Calculated properties

Within DFT-r2SCAN, SrZn2Ge2 [P4/nmm] is found to have a cell volume V of 202.0 Å³ and a number of atoms in the cell of 10.